Within PBEsol, Si2 V3 (space group No. 127) is found to have a net magnetic moment of 0.00 μB/atom.